{"formula": "MnF2·H2O", "sg": "Amm2", "xc": "r2SCAN+U", "total moment μ_tot [μB per formula unit]": 0.00}
{"formula": "Bi2AlRuO6", "sg": "R3", "xc": "DFT-PBEsol", "remark": "another spin order may be lower", "magnetic moment [μB/formula unit]": 0.91}
{"formula": "scheelite-type NaLaMo2O8", "sg": "I-4", "xc": "DFT-r2SCAN", "total spin moment [μB per formula unit]": 0.00}
{"formula": "beta-Bi2O3", "xc": "r2SCAN+rVV10", "total moment μ_tot [μB per formula unit]": 0.00}